{"formula": "orthorhombic HgAgSI", "sg": "Pmma", "xc": "HSE06+D3", "unit-cell volume [Å³]": 448.8, "number of formula units Z": 4}
{"formula": "tetragonal CuPt2Zr", "sg": "I4/mmm", "xc": "vdW-DF3-opt2", "cell volume V [Å³]": 124.9, "number of formula units Z": 2, "volume per atom [Å³]": 15.61}
{"formula": "PtBa", "sg": "P63/mmc", "xc": "TPSS", "cell volume V (4 atoms) [Å³]": 121.3}
{"formula": "HfTiZr2S8", "sg": "C2", "xc": "r2SCAN+D3(BJ)", "cell volume (24 atoms) [Å³]": 519.9}
{"formula": "tetragonal CuNiTi", "sg": "I4mm", "xc": "r2SCAN", "cell volume (Z = 2) [Å³]": 75.72}
{"formula": "monoclinic Ga2Li2Se3S", "sg": "Pc", "xc": "PBE", "conventional cell volume [Å³]": 371.5, "number of formula units Z": 2}
{"formula": "triclinic SnCsSe3", "sg": "P-1", "xc": "PET-MAD-S 1.6+D3(BJ) (machine-learned potential)", "unit-cell volume (10 atoms) [Å³]": 345.4}
{"formula": "orthorhombic SnScS2Br", "sg": "Pnma", "xc": "r2SCAN+rVV10", "unit cell volume [Å³]": 502.6, "number of formula units Z": 4, "volume per atom [Å³]": 25.13}
{"formula": "monoclinic ZnNa3F6", "sg": "C2/m", "xc": "r2SCAN", "cell volume V [Å³]": 250.5, "number of formula units Z": 2, "volume per atom [Å³]": 12.52}
{"formula": "matlockite (PbFCl)", "xc": "PBEsol", "conventional cell volume [Å³]": 118.6, "number of formula units Z": 2}
{"formula": "tetragonal Y3Si2", "sg": "P4/mbm", "xc": "r2SCAN", "unit cell volume [Å³]": 238.5, "number of atoms in the cell": 10}
{"formula": "La2RuAlO6", "sg": "I4/m", "xc": "PBEsol", "cell volume V (Z = 2) [Å³]": 228.7}
{"formula": "orthorhombic PtRu5", "sg": "Pmmn", "xc": "PBEsol", "volume of the unit cell [Å³]": 163.0, "number of formula units Z": 2}
{"formula": "rhombohedral Mg5Ca7Te4O24", "sg": "R3", "xc": "r2SCAN", "volume of the unit cell (hexagonal axes, 120 atoms) [Å³]": 1397}
{"formula": "tetragonal Lu2CH2", "sg": "I-4m2", "xc": "r2SCAN", "unit cell volume (10 atoms) [Å³]": 197.9, "volume per atom [Å³]": 19.79}
{"formula": "rock salt GaAs", "sg": "Fm-3m", "xc": "HISS", "unit-cell volume (8 atoms) [Å³]": 149.0, "volume per atom [Å³]": 18.63}
{"formula": "monoclinic WCa2H7", "sg": "C2/m", "xc": "r2SCAN", "cell volume V [Å³]": 442.4, "number of atoms in the cell": 40}
{"formula": "YNb", "sg": "Pm-3m", "xc": "PBEsol", "cell volume [Å³]": 44.67, "number of formula units Z": 1}
{"formula": "monoclinic Hg2GeO4", "sg": "C2/c", "xc": "r2SCAN+rVV10", "volume of the unit cell [Å³]": 819.8, "number of atoms in the cell": 56}
{"formula": "tetragonal Zn2LaSi2N", "sg": "P4/mmm", "xc": "PBEsol", "unit cell volume [Å³]": 96.44, "number of formula units Z": 1}
{"formula": "Ta2Nb5", "sg": "I4/mmm", "xc": "PBEsol", "conventional cell volume (Z = 2) [Å³]": 245.5}
{"formula": "WC-type HfS", "xc": "SevenNet-0 (machine-learned potential)", "unit cell volume [Å³]": 34.45, "number of formula units Z": 1}
{"formula": "Rb2ZnGeS4", "sg": "I-42m", "xc": "TM", "unit cell volume (16 atoms) [Å³]": 388.6}
{"formula": "rhombohedral CuPt", "sg": "R-3m", "xc": "MACE-MPA-0 (machine-learned potential)", "volume of the unit cell (hexagonal axes, 12 atoms) [Å³]": 169.5, "volume per atom [Å³]": 14.12}
{"formula": "MgTlO6Br", "sg": "P-31c", "xc": "r2SCAN-L", "unit cell volume [Å³]": 210.8, "number of formula units Z": 2}
{"formula": "rhombohedral Al3FeZrY", "sg": "R3m", "xc": "r2SCAN", "cell volume (hexagonal axes) [Å³]": 327.8, "number of atoms in the cell": 18}
{"formula": "Ba4SnP", "sg": "P4/mmm", "xc": "r2SCAN", "volume of the conventional unit cell [Å³]": 259.5, "number of atoms in the cell": 6}
{"formula": "rhombohedral Sn4AuNi2", "sg": "R-3m", "xc": "r2SCAN+rVV10", "conventional cell volume (hexagonal axes) [Å³]": 407.9, "number of atoms in the cell": 21, "volume per atom [Å³]": 19.42}
{"formula": "monoclinic WO3", "sg": "P21/c", "xc": "PET-OMat-S (machine-learned potential)", "remark": "doubtful", "unit-cell volume (Z = 8) [Å³]": 459.0}
{"formula": "ZrSn2O6", "sg": "Pbcn", "xc": "r2SCAN+rVV10", "unit cell volume [Å³]": 437.4, "number of atoms in the cell": 36, "volume per atom [Å³]": 12.15}
{"formula": "cubic PaB12", "sg": "Fm-3m", "xc": "r2SCAN", "unit cell volume [Å³]": 421.2, "number of formula units Z": 4}
{"formula": "MoGaO4", "sg": "Cmmm", "xc": "PBEsol", "volume of the unit cell (12 atoms) [Å³]": 125.3}